At the mBEEF level, tetragonal AlNbTi2 [P4/mmm] shows a unit cell volume of 66.46 Å³, a number of formula units Z of 1 and a volume per atom of 16.61 Å³.

According to r²SCAN+D3(BJ), monoclinic Pt2S3Se [P21/m] has a unit-cell volume of 233.1 Å³ and a number of formula units Z of 2.

According to GGA-PBE, K6AsI3 [P-3m1] has a cell volume of 1006 Å³, a number of formula units Z of 2 and a volume per atom of 50.28 Å³.

At the GGA-PBEsol level, tetragonal AlPt6Sc [P4/mmm] shows a unit cell volume (Z = 1) of 119.9 Å³.

At the GAM level, tetragonal RuCoSrGe2 [I-4m2] shows a unit cell volume of 188.7 Å³ and a number of atoms in the cell of 10.

At the GGA-PBEsol level, BaCaAu2P2 [P-3m1] shows a volume of the unit cell of 134.3 Å³ and a number of formula units Z of 1.

At the PET-OMAD-S (machine-learned potential) level, beta-GaLiO2 shows a unit cell volume of 172.3 Å³ and a number of atoms in the cell of 16.

At the HSE level, monoclinic HgAu2SiS2Se2 [C2] shows a cell volume V (16 atoms) of 464.3 Å³.

At the MACE-MPA-0 (machine-learned potential) level, K2HgSnBr6 [P4/mmm] shows a unit cell volume (Z = 1) of 375.1 Å³.

At the PET-MAD-S 1.6 (machine-learned potential) level, orthorhombic ZnHg3S2Te2 [Pmm2] shows a cell volume V (8 atoms) of 230.0 Å³ and a volume per atom of 28.74 Å³.

According to GGA-PBEsol, Ti2Ge5C7 [R3m] has a unit cell volume (hexagonal axes) of 513.4 Å³ and a number of formula units Z of 3.

According to vdW-DF3-opt2, trigonal Al3Ga2InAs6 [P3m1] has a conventional cell volume (Z = 1) of 289.5 Å³.

At the MACE-MPA-0 (machine-learned potential) level, HfTi2VO8 [P2] shows a volume of the unit cell (12 atoms) of 131.9 Å³.

At the r²SCAN+rVV10 level, trigonal GaSi2O8As [P32] shows a unit cell volume of 460.1 Å³ and a number of atoms in the cell of 36.

At the r²SCAN level, zinc-blende CdTe shows a volume of the conventional unit cell of 282.1 Å³ and a number of formula units Z of 4.

According to r²SCAN, PdNiSn4 [P4/mmm] has a unit cell volume (6 atoms) of 128.6 Å³.

According to r²SCAN+rVV10, tetragonal PtNiRh4La2B2 [I4/mmm] has a conventional cell volume (20 atoms) of 303.6 Å³ and a volume per atom of 15.18 Å³.

According to r²SCAN, tetragonal Zr2YN3 [I4/mmm] has a cell volume V (12 atoms) of 153.6 Å³.

At the B3LYP+SOC level, orthorhombic CaN6 [Fddd] shows a cell volume V (Z = 8) of 772.2 Å³ and a volume per atom of 13.79 Å³.

According to rev-vdW-DF2, Bi2Se [P-3m1] has a unit cell volume of 286.0 Å³, a number of formula units Z of 3 and a volume per atom of 31.77 Å³.

At the r²SCAN level, trigonal RhK2N2 [P-3m1] shows a volume of the conventional unit cell (Z = 1) of 113.0 Å³.

At the GGA-PBEsol level, fct FePt (remark: not the ground state) shows a unit cell volume of 26.62 Å³, a number of formula units Z of 1 and a volume per atom of 13.31 Å³.

According to PET-OMat-S (machine-learned potential), Mg3CdN2I2 [Cmm2] has a cell volume V of 367.3 Å³ and a number of atoms in the cell of 16.

At the PET-OMat-S (machine-learned potential) level, hexagonal Bi2NiMn6 [P-62m] (remark: not the ground state) shows a unit cell volume (Z = 1) of 163.5 Å³ and a volume per atom of 18.16 Å³.